Computed values

We ran r2SCAN+rVV10 on amorphous Si71B24P5 oxide (remark: a learned potential made the glass; the cells have voids; this method failed its lab check; its conductivities tend to be low) and found that its κAF at 100 K is 0.407 W m⁻¹ K⁻¹, its κAF at 150 K is 0.555 W m⁻¹ K⁻¹, its κAF at 200 K is 0.660 W m⁻¹ K⁻¹, its κAF at 250 K is 0.738 W m⁻¹ K⁻¹, its κAF at 400 K is 0.883 W m⁻¹ K⁻¹ and its κAF at 500 K is 0.938 W m⁻¹ K⁻¹.
When amorphous Hf54Ti22Ta13Zr11 oxide is calculated with r2SCAN+rVV10 (remark: a learned potential made the glass; this method failed its lab check; its conductivities tend to be low), the κAF at 100 K is 0.410 W m⁻¹ K⁻¹, the κAF at 150 K is 0.578 W m⁻¹ K⁻¹, the κAF at 200 K is 0.708 W m⁻¹ K⁻¹, the κAF at 250 K is 0.804 W m⁻¹ K⁻¹, the κAF at 400 K is 0.964 W m⁻¹ K⁻¹ and the κAF at 500 K is 1.01 W m⁻¹ K⁻¹.
When Sb19Se47S34 glass is calculated with r2SCAN+rVV10 (remark: a learned potential made the glass; this method failed its lab check; its conductivities tend to be low), the κAF at 600 K is 0.141 W m⁻¹ K⁻¹.
We ran r2SCAN+rVV10 on (TiO2)0.435(SiO2)0.388(Nb2O5)0.176 glass (remark: a learned potential made the glass; this method failed its lab check; its conductivities tend to be low) and found that its κAF at 100 K is 0.422 W m⁻¹ K⁻¹, its κAF at 150 K is 0.584 W m⁻¹ K⁻¹, its κAF at 200 K is 0.700 W m⁻¹ K⁻¹, its κAF at 250 K is 0.784 W m⁻¹ K⁻¹, its κAF at 400 K is 0.934 W m⁻¹ K⁻¹ and its κAF at 500 K is 0.987 W m⁻¹ K⁻¹.
We ran r2SCAN+rVV10 on (In2O3)0.298(Ga2O3)0.229(ZnO)0.29(SnO2)0.183 glass (remark: a learned potential made the glass; this method failed its lab check; its conductivities tend to be low) and found that its κAF at 100 K is 0.448 W m⁻¹ K⁻¹, its κAF at 150 K is 0.588 W m⁻¹ K⁻¹, its κAF at 200 K is 0.683 W m⁻¹ K⁻¹, its κAF at 250 K is 0.749 W m⁻¹ K⁻¹, its κAF at 400 K is 0.850 W m⁻¹ K⁻¹ and its κAF at 500 K is 0.881 W m⁻¹ K⁻¹.
When amorphous Ti48Ta25Ge20Nb7 oxide is calculated with r2SCAN+rVV10 (remark: a learned potential made the glass; this method failed its lab check; its conductivities tend to be low), the κAF at 100 K is 0.402 W m⁻¹ K⁻¹, the κAF at 150 K is 0.562 W m⁻¹ K⁻¹, the κAF at 200 K is 0.680 W m⁻¹ K⁻¹, the κAF at 250 K is 0.767 W m⁻¹ K⁻¹, the κAF at 400 K is 0.916 W m⁻¹ K⁻¹ and the κAF at 500 K is 0.966 W m⁻¹ K⁻¹.
When Al0.56Hf0.44O0.772N0.632 glass is calculated with r2SCAN+rVV10 (remark: a learned potential made the glass; this method failed its lab check; its conductivities tend to be low), the κAF at 600 K is 1.06 W m⁻¹ K⁻¹.
When amorphous In45Ga28Ge27 oxide is calculated with r2SCAN+rVV10 (remark: a learned potential made the glass; this method failed its lab check; its conductivities tend to be low), the κAF at 600 K is 0.832 W m⁻¹ K⁻¹.
We ran r2SCAN+rVV10 on (SiO2)0.667(Y2O3)0.193(La2O3)0.14 glass (remark: a learned potential made the glass; this method failed its lab check; its conductivities tend to be low) and found that its κAF at 600 K is 0.784 W m⁻¹ K⁻¹.
When Hf0.51Al0.49O0.99N0.51 glass is calculated with r2SCAN+rVV10 (remark: a learned potential made the glass; this method failed its lab check; its conductivities tend to be low), the κAF at 100 K is 0.349 W m⁻¹ K⁻¹, the κAF at 150 K is 0.508 W m⁻¹ K⁻¹, the κAF at 200 K is 0.640 W m⁻¹ K⁻¹, the κAF at 250 K is 0.742 W m⁻¹ K⁻¹, the κAF at 400 K is 0.919 W m⁻¹ K⁻¹ and the κAF at 500 K is 0.977 W m⁻¹ K⁻¹.
We ran r2SCAN+rVV10 on (Ta2O5)0.508(SiO2)0.387(La2O3)0.105 glass (remark: a learned potential made the glass; this method failed its lab check; its conductivities tend to be low) and found that its κAF at 100 K is 0.337 W m⁻¹ K⁻¹, its κAF at 150 K is 0.449 W m⁻¹ K⁻¹, its κAF at 200 K is 0.529 W m⁻¹ K⁻¹, its κAF at 250 K is 0.588 W m⁻¹ K⁻¹, its κAF at 400 K is 0.693 W m⁻¹ K⁻¹ and its κAF at 500 K is 0.730 W m⁻¹ K⁻¹.
We ran r2SCAN+rVV10 on amorphous Ta74Ge26 oxide (remark: a learned potential made the glass; this method failed its lab check; its conductivities tend to be low) and found that its κAF at 600 K is 0.757 W m⁻¹ K⁻¹.
We ran r2SCAN+rVV10 on (SiO2)0.795(Na2O)0.205 glass (remark: a learned potential made the glass; this method failed its lab check; its conductivities tend to be low) and found that its κAF at 100 K is 0.439 W m⁻¹ K⁻¹, its κAF at 150 K is 0.587 W m⁻¹ K⁻¹, its κAF at 200 K is 0.686 W m⁻¹ K⁻¹, its κAF at 250 K is 0.756 W m⁻¹ K⁻¹, its κAF at 400 K is 0.882 W m⁻¹ K⁻¹ and its κAF at 500 K is 0.927 W m⁻¹ K⁻¹.
We ran r2SCAN+rVV10 on amorphous Si85P15 oxide (remark: a learned potential made the glass; the cells have voids; this method failed its lab check; its conductivities tend to be low) and found that its κAF at 100 K is 0.444 W m⁻¹ K⁻¹, its κAF at 150 K is 0.617 W m⁻¹ K⁻¹, its κAF at 200 K is 0.739 W m⁻¹ K⁻¹, its κAF at 250 K is 0.829 W m⁻¹ K⁻¹, its κAF at 400 K is 0.990 W m⁻¹ K⁻¹ and its κAF at 500 K is 1.05 W m⁻¹ K⁻¹.
We ran r2SCAN+rVV10 on (Ga2O3)0.221(In2O3)0.207(SnO2)0.3(ZnO)0.271 glass (remark: a learned potential made the glass; this method failed its lab check; its conductivities tend to be low) and found that its κAF at 600 K is 0.892 W m⁻¹ K⁻¹.
When 55.4SiO2-44.6CaO glass (mol%) is calculated with r2SCAN+rVV10 (remark: a learned potential made the glass; this method failed its lab check; its conductivities tend to be low), the κAF at 100 K is 0.458 W m⁻¹ K⁻¹, the κAF at 150 K is 0.612 W m⁻¹ K⁻¹, the κAF at 200 K is 0.709 W m⁻¹ K⁻¹, the κAF at 250 K is 0.774 W m⁻¹ K⁻¹, the κAF at 400 K is 0.883 W m⁻¹ K⁻¹ and the κAF at 500 K is 0.921 W m⁻¹ K⁻¹.